First-principles data

| Formula | Space group | Functional | net spin moment [Bohr magnetons per atom] |
|---|---|---|---|
| ScNiAl5Si | R3m | r²SCAN | 0.0 |
| orthorhombic BaCaSn | Pnma, orthorhombic | HSE | 0.0 |
| hexagonal NaYO₂ | P6₃/mmc, hexagonal | GGA-PBE | 0.0 |
| RbOH·H2O | Cmc21 | rev-vdW-DF2 | 0.0 |
| tetragonal NaCoIn₅ | P4/mmm, tetragonal | r²SCAN | 0.1 |
| hexagonal SrMnO₃ | P6₃/mmc, hexagonal | r2SCAN+U+rVV10 | 0.0 |
| monoclinic Cu₂WCl₆ | P2₁/c, monoclinic | r²SCAN | 0.0 |
| monoclinic RbMgTaO₄ | P2₁/m, monoclinic | HSE | 0.0 |
| orthorhombic EuCN₂ | Pnnm, orthorhombic | r2SCAN+rVV10 | 1.8 |
| trigonal Sr₂AgAs₂H | P3m1, trigonal | r²SCAN | 0.0 |
| trigonal HgAsO₃ | P3̄1m, trigonal | HSE | 0.0 |
| orthorhombic RaSrHf₂O₆ | Cmcm, orthorhombic | GGA-PBEsol | 0.0 |
| rhombohedral RbHgF₃ | R3̄c, rhombohedral | r²SCAN | 0.0 |
| BiSCl | P3m1 | r2SCAN+rVV10 | 0.0 |
| tetragonal ZnBe₄S₅ | I4̄, tetragonal | HSE | 0.0 |
| orthorhombic YSeI | Pmmn, orthorhombic | GGA-PBE | 0.0 |